Calculated properties

Within DD-RSH-CAM, Li on Sr's site in Ruddlesden-Popper Sr2TiO4 in I4/mmm is found to have a transition level (1+/1−) above E_v of 1.66 eV and a transition level (1+/1−) below E_c of 3.17 eV.

A nearest-neighbor C(O)–Fe(Ga) pair in beta-Ga2O3 was studied in r2SCAN meta-GGA, where its transition level (3+/1+) above E_v equals 1.21 eV, its donor level (1+/0) above E_v equals 1.55 eV, its acceptor level (0/1−) above E_v equals 2.71 eV and its double acceptor level (1−/2−) above E_v equals 3.47 eV.

Within r2SCAN with HSE06 band edges, Al(Be) in BeMgS2 in I-42d is found to have a donor level (1+/0) above E_v of 4.07 eV and a donor level (1+/0) below E_c of 0.11 eV.

Within r2SCAN with HSE06 band edges, O(Se) in cubic RuSe2 (remark: further charges may be stable) is found to have a transition level (4+/3+) above E_v of 0.14 eV, a transition level (4+/3+) below E_c of 1.11 eV, a transition level (3+/0) above E_v of 0.38 eV and a transition level (3+/0) below E_c of 0.88 eV.

Within HSE06 hybrid DFT, Ag(Ga) in chalcopyrite GaAgSe2 is found to have an acceptor level (0/1−) above E_v of 0.43 eV, an acceptor level (0/1−) below E_c of 1.01 eV, a double acceptor level (1−/2−) above E_v of 0.91 eV and a double acceptor level (1−/2−) below E_c of 0.53 eV.

Al on Li's site in Cs2LiAl3F12 in R-3m was studied in r2SCAN with HSE06 band edges (remark: further charges may be stable), where its transition level (2+/0) above E_v equals 8.26 eV and its transition level (2+/0) below E_c equals 1.35 eV.

Within HSE06 hybrid DFT, interstitial Br in amorphous Si3N4 (mean over sites) (remark: this method failed its lab check in oxides; a learned potential made the glass) is found to have a donor level (1+/0) above E_v of 1.27 eV, a donor level (1+/0) below E_c of 2.94 eV, an acceptor level (0/1−) above E_v of 1.19 eV, an acceptor level (0/1−) below E_c of 3.02 eV, a transition level (1+/1−) above E_v of 1.23 eV and a transition level (1+/1−) below E_c of 2.98 eV.

Within r2SCAN with HSE06 band edges, H(i) in Sc4C3 in I-43d is found to have a transition level (1+/1−) above E_v of 0.34 eV and a transition level (1+/1−) below E_c of 0.67 eV.

Within DD-RSH-CAM, Te vacancy in BaGaAlTe4 in P4/nbm (remark: further charges may be stable) is found to have a double donor level (2+/1+) above E_v of 0.94 eV, a double donor level (2+/1+) below E_c of 1.06 eV, a donor level (1+/0) above E_v of 1.09 eV and a donor level (1+/0) below E_c of 0.91 eV.

Within HSE06 hybrid DFT, Sb on Ge's site in monoclinic Cu2GeS3 in Cc (remark: further charges may be stable) is found to have an acceptor level (0/1−) above E_v of 0.58 eV and an acceptor level (0/1−) below E_c of 0.61 eV.

Within r2SCAN+rVV10 with HSE06 band edges, S(i) in YSbS3 in P21/m (remark: further charges may be stable) is found to have a transition level (0/2−) above E_v of 0.56 eV and a transition level (0/2−) below E_c of 0.83 eV.

Within HSE06 hybrid DFT, H(i) in Tm4O7BCl in P21/c (remark: 4f levels left out) is found to have a transition level (1+/1−) above E_v of 3.69 eV and a transition level (1+/1−) below E_c of 2.84 eV.